According to r²SCAN, CaCd<sub>2</sub>As<sub>2</sub> (P-3m1) has a unit cell volume (5 atoms) of 121.4 Å³.
At the GGA-PBEsol level, In5Ga3P4As4 (Cm) shows a unit-cell volume of 787.4 Å³ and a number of formula units Z of 2.
At the r²SCAN level, Hf<sub>2</sub>AsN (P6<sub>3</sub>/mmc) shows a unit cell volume of 121.9 Å³, a number of atoms in the cell of 8 and a volume per atom of 15.24 Å³.
According to GGA-PBE, LiRuF6 (R-3) has a unit cell volume (hexagonal axes, Z = 3) of 331.8 Å³.
At the EAM (force field) level, CuCoPtNi (Pmmm) shows a unit-cell volume of 46.84 Å³, a number of formula units Z of 1 and a volume per atom of 11.71 Å³.
At the r²SCAN level, Cu<sub>4</sub>MoO<sub>5</sub> (P2<sub>1</sub>) shows a unit cell volume (20 atoms) of 262.2 Å³.
At the HSE level, LiH<sub>3</sub>N<sub>3</sub>C<sub>3</sub>S<sub>3</sub>Cl (R3m) shows a unit cell volume (hexagonal axes) of 720.6 Å³ and a number of atoms in the cell of 42.
At the PET-OMAD-S (machine-learned potential) level, half-Heusler TiNiSn (F-43m) shows a volume of the conventional unit cell (Z = 4) of 202.2 Å³ and a volume per atom of 16.85 Å³.
At the TM level, Sr2CaNi3Si6 (C2/m) shows a unit-cell volume (24 atoms) of 433.3 Å³.
At the LDA level, Rh5Cd2B2As (P4/mbm) shows a unit-cell volume (Z = 2) of 256.0 Å³.
According to MACE-MPA-0 (machine-learned potential), TaNi<sub>2</sub>In (Fm-3m) has a unit cell volume (16 atoms) of 236.4 Å³.
At the r²SCAN level, Ba6SSe3Te2 (C2/m) shows a unit cell volume (Z = 2) of 923.9 Å³ and a volume per atom of 38.49 Å³.
At the GGA-PBEsol level, chromium(II) sulfide (C2/c) shows a unit cell volume of 103.4 Å³, a number of atoms in the cell of 8 and a volume per atom of 12.92 Å³.
According to GGA-PBEsol, CaCd<sub>2</sub>Sb<sub>2</sub> (P-3m1) has a unit cell volume (5 atoms) of 139.6 Å³.
According to r²SCAN, Ta<sub>3</sub>Nb<sub>2</sub>W<sub>3</sub> (Immm) has a unit cell volume of 273.4 Å³ and a number of atoms in the cell of 16.
According to CHGNet 0.3.0 (machine-learned potential), Pb<sub>2</sub>MnO<sub>4</sub> (Fmmm) has a cell volume of 395.3 Å³ and a number of atoms in the cell of 28.
According to HSE, Ni<sub>2</sub>Mo<sub>3</sub>O<sub>8</sub> (P6<sub>3</sub>mc) has a volume of the conventional unit cell (26 atoms) of 281.1 Å³.
According to HSE, LaOs<sub>2</sub>Zn<sub>2</sub>C (P4/mmm) has a unit cell volume of 95.39 Å³ and a number of formula units Z of 1.
At the r²SCAN level, Si<sub>3</sub>GeSn<sub>2</sub> (F222) shows a cell volume V of 479.7 Å³, a number of formula units Z of 4 and a volume per atom of 19.99 Å³.
According to HSE06+D3, ZnPt17S36 (P2/m) has a unit-cell volume of 913.1 Å³ and a number of formula units Z of 1.
According to rVV10, ScSnSbTe<sub>4</sub> (R3m) has a conventional cell volume (hexagonal axes) of 686.8 Å³, a number of formula units Z of 3 and a volume per atom of 32.70 Å³.
At the GGA-PBEsol level, Zr<sub>6</sub>Pt<sub>2</sub>Pb (I4/mcm) shows a cell volume of 754.9 Å³ and a number of formula units Z of 4.
At the rev-vdW-DF2 level, TaScSe2Te2 (P-6m2) shows a unit cell volume (6 atoms) of 158.2 Å³.
According to r²SCAN, CsCa3Ir (P21/c) has a volume of the unit cell (Z = 4) of 937.6 Å³.